BaAgPO4 (P-42c) | SevenNet-0 (machine-learned potential) | cell volume (14 atoms): 291.6 Å³